Calculated properties

U3Ni3Sb4 (space group I-43d) | PBE | volume of the unit cell (Z = 4) 831.6 Å³
Ba2TiSnO6 (space group R-3m) | r²SCAN | cell volume V (hexagonal axes, Z = 6) 804.6 Å³
Na5CmO5 (space group C2/m) | r²SCAN | volume of the unit cell 310.0 Å³ | number of atoms in the cell 22 | volume per atom 14.09 Å³
Cu5Al6 (space group Immm) | HSE06 | unit cell volume (Z = 2) 306.5 Å³
CaScSeS (space group R3m) | PBEsol | conventional cell volume (hexagonal axes) 247.6 Å³ | number of atoms in the cell 12
ScSBr (space group C2/m) | r2SCAN+D3(BJ) | unit cell volume (12 atoms) 335.3 Å³ | volume per atom 27.94 Å³
YPtTiTe5 (space group P2_1/m) | r2SCAN+rVV10 | unit cell volume (Z = 6) 1323 Å³
Ti2Ir3Ru3 (space group P-3m1) | PBEsol | cell volume V (Z = 2) 224.1 Å³
Na4HClBr2 (space group P2/m) | LDA | unit cell volume (8 atoms) 168.6 Å³
Tl3TaO4 (space group P6_3) | r²SCAN | cell volume V 405.0 Å³ | number of formula units Z 2 | volume per atom 25.31 Å³
LaFeCoGe2 (space group I-4m2) | r²SCAN | cell volume V 179.0 Å³ | number of formula units Z 2
Au2InBi2 (space group P6_3/mmc) | PBEsol | unit-cell volume 256.3 Å³ | number of atoms in the cell 10 | volume per atom 25.63 Å³
CdZn5S4Te2 (space group R3) | Stillinger-Weber (force field) | unit cell volume (hexagonal axes) 852.7 Å³ | number of atoms in the cell 36
tetragonal PbTiO3 (space group P4mm) | PET-OMat-S (machine-learned potential) | volume of the conventional unit cell 70.22 Å³ | number of atoms in the cell 5
CaMgTi4O8 (space group Amm2) | r²SCAN | unit cell volume 286.3 Å³ | number of formula units Z 2 | volume per atom 10.22 Å³
InGaSe2 (space group Cm) | rev-vdW-DF2 | volume of the conventional unit cell (8 atoms) 202.0 Å³
CrFeCoPb (space group F-43m) | PBEsol | unit-cell volume 215.1 Å³ | number of atoms in the cell 16
WGeC2 (space group P-4m2) | r²SCAN | unit cell volume 51.19 Å³ | number of formula units Z 1
Bi4Al3I13 (space group Cm) | r2SCAN+D4 | unit cell volume (Z = 2) 1734 Å³
BaAu2SnS4 (space group C222_1) | r2SCAN+rVV10 | unit cell volume 807.7 Å³ | number of atoms in the cell 32
Ge2Sb2Se5 (space group Cm) | PBEsol | unit cell volume (18 atoms) 452.5 Å³
CsBaAs (space group P6_3/mmc) | r2SCAN+rVV10 | volume of the unit cell 214.2 Å³ | number of atoms in the cell 6
Mg6Si2N (space group Fm-3m) | r²SCAN | cell volume V (Z = 4) 605.8 Å³ | volume per atom 16.83 Å³
ZnSc2Se4 spinel | r2SCAN+rVV10 | cell volume (Z = 8) 1315 Å³